Computed values

1. K₂B₁₂F₁₂ (dipotassium dodecafluorododecaborate) [No. 15]: r2SCAN shifted to the HSE06 gap refractive index at long wavelengths 1.56, electronic permittivity 2.44, refractive index at 589 nm 1.58, birefringence at long wavelengths 0.001, birefringence at 589 nm 0.001, Abbe number 53
2. C₁₈H₁₆O₂ [No. 14]: r2SCAN+rVV10 shifted to the HSE06 gap refractive index at long wavelengths 1.78, electronic permittivity 3.18, refractive index at 589 nm 1.83, birefringence at long wavelengths 0.197, birefringence at 589 nm 0.217, Abbe number 25
3. TlTiVF₆ [No. 15]: r2SCAN+U shifted to the HSE06 gap refractive index at long wavelengths 1.57, electronic permittivity 2.45, refractive index at 589 nm 1.59, birefringence at long wavelengths 0.020, birefringence at 589 nm 0.037, Abbe number 19
4. Sr₂Ag₂NpS₅ [No. 12]: r2SCAN shifted to the HSE06 gap refractive index at long wavelengths 2.45, electronic permittivity 6.02, refractive index at 589 nm 2.74, birefringence at long wavelengths 0.113, birefringence at 589 nm 0.261, onset of direct absorption at 1 per μm 2.21 eV
5. Na₂AgP₂O₇ [No. 15]: r2SCAN shifted to the HSE06 gap refractive index at long wavelengths 1.74, electronic permittivity 3.03, refractive index at 589 nm 1.89, birefringence at long wavelengths 0.061, birefringence at 589 nm 0.111, onset of direct absorption at 1 per μm 2.34 eV
6. Rb5CuSb2 [R-3m]: r2SCAN+rVV10 shifted to the HSE06 gap refractive index at long wavelengths 2.50, electronic permittivity 6.24, refractive index at 589 nm 3.28, birefringence at long wavelengths 0.357, birefringence at 589 nm 0.910, onset of direct absorption at 1 per μm 2.10 eV
7. RbLiNpBr₅ [No. 15]: r2SCAN+rVV10 shifted to the HSE06 gap refractive index at long wavelengths 1.70, electronic permittivity 2.90, refractive index at 589 nm 1.73, birefringence at long wavelengths 0.033, birefringence at 589 nm 0.037, Abbe number 36
8. Ca₇H₁₂Br₂ [No. 174]: r2SCAN shifted to the HSE06 gap refractive index at long wavelengths 1.97, electronic permittivity 3.88, refractive index at 589 nm 2.03, birefringence at long wavelengths 0.021, birefringence at 589 nm 0.028, Abbe number 22
9. pyrite-type platinic oxide: r2SCAN shifted to the HSE06 gap refractive index at long wavelengths 3.26, electronic permittivity 10.6, refractive index at 589 nm 3.19, onset of direct absorption at 1 per μm 1.59 eV, calculated onset above band gap 0.35 eV, onset of direct absorption at 10 per μm 1.61 eV
10. ordered SrW₀.₅Mo₀.₅O₃ [No. 14]: r2SCAN+U shifted to the HSE06 gap refractive index at long wavelengths 2.38, electronic permittivity 5.66, refractive index at 589 nm 2.74, birefringence at long wavelengths 0.169, birefringence at 589 nm 0.634, onset of direct absorption at 1 per μm 1.99 eV
11. Sc3Al3C2O5 [P63/mmc]: r2SCAN shifted to the HSE06 gap refractive index at long wavelengths 2.40, electronic permittivity 5.74, refractive index at 589 nm 2.60, birefringence at long wavelengths 0.098, birefringence at 589 nm 0.153, onset of direct absorption at 1 per μm 2.84 eV
12. Rb₃Nb₂AsSe₁₁ [No. 9]: r2SCAN+rVV10 shifted to the HSE06 gap refractive index at long wavelengths 2.71, electronic permittivity 7.36, refractive index at 589 nm 3.24, birefringence at long wavelengths 0.387, birefringence at 589 nm 0.640, onset of direct absorption at 1 per μm 2.02 eV